orthorhombic CuCd$_2$GaS$_4$ [Pmn2$_1$] by PET-OMat-S (machine-learned potential) → cell volume 358.4 Å³, number of formula units Z 2, volume per atom 22.40 Å³
tetragonal NaLiIn$_2$Se$_4$ [I$\bar{4}$] by r2SCAN meta-GGA → unit cell volume 457.6 Å³, number of formula units Z 2, volume per atom 28.60 Å³
tetragonal GaNbO$_4$ (gallium orthoniobate) [I$\bar{4}$] by DFT-LDA → unit-cell volume 298.5 Å³, number of atoms in the cell 12
triclinic Cs$_3$NiO$_2$(O$_2$)$_2$ [P$\bar{1}$] by r2SCAN+U → unit cell volume (20 atoms) 453.2 Å³
cubic Sr$_3$BiBr$_3$ [Pm$\bar{3}$m] by SG4 → unit cell volume (Z = 1) 264.1 Å³
Nb [Fm-3m] by DFT (PBE) → cell volume V (4 atoms) 74.89 Å³
cubic TaMo$_2$ [Fd$\bar{3}$m] by HSE06 hybrid DFT → cell volume 402.7 Å³, number of atoms in the cell 24
monoclinic Ga$_4$P$_2$SbAs [Pm] by r2SCAN meta-GGA → unit cell volume 182.6 Å³, number of formula units Z 1, volume per atom 22.82 Å³
Mg3Y3PtPd2 [P-62m] by r2SCAN meta-GGA → unit-cell volume 194.0 Å³, number of atoms in the cell 9
K2SiO3 [P21/c] by r2SCAN+D3 → cell volume 1177 Å³, number of formula units Z 12, volume per atom 16.35 Å³
tetragonal Th$_2$SiGeO$_8$ [I$\bar{4}$m2] by MACE-MPA-0 (machine-learned potential) → cell volume V (24 atoms) 341.3 Å³, volume per atom 14.22 Å³
face-centered cubic titanium by DFT (PBEsol) → volume of the unit cell 66.72 Å³, number of atoms in the cell 4